First-principles data

At the r²SCAN level, a neutral Ca monovacancy in Ca₂Pd₄Ga₃Sb (P4̄m2) (pure-element reservoirs, 30-atom supercell) shows a formation energy of 3.3 eV.
According to r²SCAN+rVV10, La₂Hf₂O₅Te₂ (I4/mmm) (at 300 kelvin) has a κL of 7.2 W/m·K, a lattice contribution to thermal conductivity in the isotopically pure limit of 7.3 W/m·K, a lattice thermal conductivity κL for 100 nm grains of 4.6 W/m·K, a lattice heat diffusivity of 4.1 mm²/s, a CV/V of 1.75 MJ/(m³ K) and a heat-capacity-weighted relative anharmonic linewidth (% of phonon frequency) of 1.6.
At the r²SCAN level, Sc4CoRh2Au (R-3m) shows an average volume of scandium atoms by Bader partitioning of 10.5 Å^3, an average volume of cobalt atoms by Bader partitioning of 19.4 Å^3, an average volume of rhodium atoms by Bader partitioning of 24.9 Å^3 and an average volume of gold atoms by Bader partitioning of 25.8 Å^3.
At the r²SCAN+U+rVV10 level, CdI2-type VI₂ (P3̄m1) shows a ΔE to next VB (same spin) of 0.02 eV.
At the r²SCAN + spin-orbit coupling level, electrons in Ag2In2TeS3 (C2) (remark: The undoped crystal's own electrons and holes change the coefficient by 10 μV/K or more up to 10¹⁸ per cm³ at 900 K, and the second set's often at heavier doping and lower temperature too. Those values hang on the gap, and on giving electrons and holes the same relaxation time. r2SCAN usually makes a gap too narrow. HSE06 gives these bands a gap of 1.29 eV) shows a Seebeck coefficient S at room temperature and doping concentration 1e+18 cm⁻³ of -227 μV K⁻¹, a Seebeck coefficient S at room temperature and doping concentration 1e+19 cm⁻³ of -80 μV K⁻¹ and a Seebeck coefficient S at room temperature and doping concentration 1e+20 cm⁻³ of -24 μV K⁻¹.
At the r²SCAN level, Zn₂PdO₄ (P4₁22) (at 600 kelvin) shows a κL of 8.4 W/m·K, a lattice contribution to thermal conductivity in the isotopically pure limit of 8.4 W/m·K, a lattice thermal conductivity κL for 100 nm grains of 4.3 W/m·K, a lattice heat diffusivity of 2.4 mm²/s, a CV/V of 3.52 MJ/(m³ K) and a heat-capacity-weighted relative anharmonic linewidth (% of phonon frequency) of 3.2.
According to r²SCAN+U, Bi₂V₃(PO₄)₆ (P1) has a minimum phosphorus–oxygen bond distance d_min of 1.49 Å, a minimum vanadium–oxygen bond distance d_min of 1.76 Å and a minimum bismuth–oxygen bond distance d_min of 2.12 Å.
According to r²SCAN, orthorhombic GdScO₃ (remark: with a line 84% as strong at 373 cm⁻¹) has a position of the strongest IR band of 337 1/cm.